We ran r²SCAN on NiBeP (F-43m) and found that its shear modulus G is 23 GPa and its Young's modulus E is 65 GPa.